First-principles data

formula, symmetry, system, functional, ΔE_sub [eV]
Hf₄FeP, P4/mcc, "point defect Cl_P, 1 of 4 replaced", DFT (r2SCAN), 1.74
AlNbCN, P3m1, "point defect B_C, 1 of 9 replaced", SevenNet-l3i5 (machine-learned potential), 0.97